Calculated properties

At the DFT-r2SCAN level, U2As [P21/m] shows a total spin moment M_spin with spin–orbit coupling (SOC) of 2.52 μB per formula unit.
According to DFT (LDA), AgAlTe2 [P-4m2, No. 115] has a lowest zone-centre optic mode frequency (negative when imaginary) of 39.28 cm-1.
According to r2SCAN+rVV10 with HSE06 band edges, the cubic SiC2N4 (100)/tetragonal SnF4 (001) heterojunction has a valence band offset E_v(film) − E_v(substrate) of 3.33 eV and a conduction band offset E_c(film) − E_c(substrate) of 3.35 eV.
At the DFT-r2SCAN level, Mg6GaBi [Amm2] shows a Ga-4s N(E_F) per eV per Ga atom of 0.050, a Ga-4p N(E_F) per eV per Ga atom of 0.30, a Bi-6s N(E_F) per eV per Bi atom of 0.030 and a Bi-6p N(E_F) per eV per Bi atom of 0.17.
According to r2SCAN with HSE06 band edges, As on In's site in InAl3As4 [P-43m] (in the growth that favours it most) has a defect formation energy E^f for a mid-gap Fermi level of 1.42 eV.
At the DFT-r2SCAN level, MgPt4Zn2Ge [P4/mmm] shows an abs(C_Q) for Ge of 8.72 MHz and a highest Ge NQR frequency of 1.45 MHz.
At the DFT-r2SCAN level, YRu3Si7 [R-3c, No. 167] shows a DOS(E_F) of 0.47 per eV per atom.
According to DFT-r2SCAN, β-Hf2O(PO4)2 (at T = 600 K) has a median mean free path Λ of thermal energy carriers of 19 nm, a median group velocity of heat-carrying phonons of 3.0 km/s and a median τ_ph (heat carriers) of 4.8 ps.
At the mTASK level, hawleyite (CdS) shows a harmonic average of the effective mass of holes over crystal directions of 0.443 m₀. Experimentally, CdS (P63mc) has a hole mass of 0.8 m_e (300 K).
According to DFT-r2SCAN, β-PbF2 has a 1D u_rms(Pb) at 0 K of 0.036 angstrom and a 1D u_rms(F) at 0 K of 0.074 angstrom.
According to DFT-r2SCAN, Ti3Mn2RuSi3 [Amm2, No. 38] has an E_coh per atom of 5.25 eV atom⁻¹ and a crystal density of 6.13 g/cm³.
According to DFT-r2SCAN, TaVGeC [P-6m2, No. 187] has a ħω_p of 4.04 eV, a Fermi-surface rms average of v_F of 4.54 ×10⁵ m/s, a product of resistivity and mean free path of 15.9 ×10⁻¹⁶ Ω m², a minimum plasma energy ħω_p of 3.57 eV, an ω_p,max of 4.26 eV and a ρ_0λ along the best axis of 14.4 ×10⁻¹⁶ Ω m².
At the DFT-PBEsol level, Ga3AlPAs3 [Pmm2, No. 25] shows a lowest zone-centre optic mode frequency (negative when imaginary) of 66.86 cm-1.
At the DFT-r2SCAN level, Mn2ZnC [R-3m, No. 166] shows a crystal density of 6.88 g/cm³.
According to DFT-r2SCAN, Li2Lu2Pd2PbSi [R3m] has a ΔE_f of -0.7 eV atom⁻¹.
At the DFT-r2SCAN level, La2Cu3InGa4 [P-4m2, No. 115] shows a L* of 77, an a* of 1, a CIELAB yellow-blue coordinate b* of 1 and a chroma C* of 2.